Ca3Ti2O7 (Imm2) | r²SCAN | largest squared electromechanical coupling factor for thickness-shear vibration: 25.2 % | largest thin-film piezoelectric coefficient e_31,f: 4.43 C/m² | largest piezoelectric energy harvesting (PEH) figure of merit: 24.3 GPa
MgMn2Ge4O12 (C2) | r2SCAN+U and HSE06 | largest squared electromechanical coupling factor for thickness-shear vibration: 2.1 % | largest thin-film piezoelectric coefficient e_31,f: 0.51 C/m² | largest piezoelectric energy harvesting (PEH) figure of merit: 2.6 GPa